Computed values

Crystal	Space group	Case	Method	Remark	Result
Nd2Pt2O7	Fd-3m	at 600 K	DFT-r2SCAN	-	phonon frequency below which 50% of the heat is carried 48 cm⁻¹; phonon frequency below which 90% of the heat is carried 180 cm⁻¹
cubic AgBiSr2	Fm-3m, No. 225	positive charge carriers (holes)	r2SCAN + SOC	The undoped crystal's own electrons and holes change the coefficient by 10 μV/K or more up to 10¹⁹ per cm³ at 300 K, up to 10²⁰ at 600 K and up to 10²⁰ at 900 K, and the second set's often at heavier doping and lower temperature too. Those values, of which some even have their sign reversed, hang on the gap, and on giving electrons and holes the same relaxation time. r2SCAN usually makes a gap too narrow. HSE06 gives these bands a gap of 0.04 eV	thermoelectric power at 600 K and a carrier density of 1e+18 cm⁻³ -28 μV/K; thermoelectric power at 600 K and a carrier density of 1e+19 cm⁻³ 8 μV/K; thermoelectric power at 600 K and a carrier density of 1e+20 cm⁻³ 123 μV/K; thermoelectric power at 600 K and a carrier density of 1e+21 cm⁻³ 68 μV/K
monoclinic MnS6Ti2	C2/m, No. 12	-	r2SCAN+rVV10	-	ΘCW 68 K
trigonal BaHfO8V2	P-3m1, No. 164	+2% biaxial strain in the (10-10) plane	DFT-PBEsol	-	atomic volume 16.7 Å³/atom